Calculated properties

r2SCAN meta-GGA predicts that a (1 0 0)-oriented surface of NdLuSc2O6 [Pmc21, #26] (remark: 4f levels left out) has a surface ionization energy of 5.29 eV.

r²SCAN+U+rVV10 predicts that RbNa2VCl6 [R3] has an energy above hull of 64 meV/atom and a density of 2.52 g/cm³.

r²SCAN with HSE06 band edges predicts that N on O's site in Sr2Zr3O8 [C2/m] (site 4i at 0.1 0 0.41) (remark: further charges may be stable) has a transition level below conduction band (+3/+2) of 4.80 eV, a transition level above valence band (+2/0) of 1.39 eV, a transition level below conduction band (+2/0) of 4.12 eV, a transition level above valence band (0/-1) of 2.06 eV and a transition level below conduction band (0/-1) of 3.45 eV.

DFT (PBEsol) predicts that KZnP [P63/mmc, #194] has a formation energy of -0.45 eV per atom.

r2SCAN meta-GGA gives Ca3Sc2Ge3O12 [Ia-3d] a nearest neighbours (Ge–O) of 1.76 Å, a nearest neighbours (Sc–O) of 2.10 Å and a nearest neighbours (Ca–O) of 2.42 Å.

r²SCAN+rVV10 predicts that Pnma Co2Si(001) on P63/mmc MoSe2(0001) has a shortest distance across of 2.31 Å and an interface dipole of 0.13 eV.

r2SCAN meta-GGA predicts that Ca2ErRuO6 [P21/c] has a net moment without 4f moments of 0.00 μB per formula unit.

r²SCAN+rVV10 predicts that the CoSi2(110) [Fm-3m]/Ca2Ga2O5(010) [Ima2] interface (remark: this method failed a lab check: work of separation) has a work of separation of 1.91 J/m².

r²SCAN+rVV10 predicts that Cu3Zn(OH)6Cl2 [P-3m1] has an exfoliation energy of 43.4 meV/Å², an exfoliation energy of 81 meV/atom, a layer ionisation energy of 5.50 eV and a layer electron affinity of 4.55 eV.

DFT-LDA predicts that a neutral missing Sn atom (site 2 of 4) in Sn4Ge2STe5 [P3m1, #156] (vs. pure elements, 36 atoms/cell) (remark: doubtful: it includes the strain energy of another functional's geometry) has a formation energy of 1.25 eV.

rigid-ion Morse (force field) predicts that Ba4Sn3O10 [I4/mmm, #139] has a lowest optical phonon at the zone centre (negative if imaginary) of 51.31 cm⁻¹.

r2SCAN meta-GGA gives Zr2NiRh5 [Pbam] an absorption of a small sphere in water (400 to 700 nm) of 9.9 μm²/μm³ and an absorption of a small sphere in water (700 to 1350 nm) of 4.1 μm²/μm³.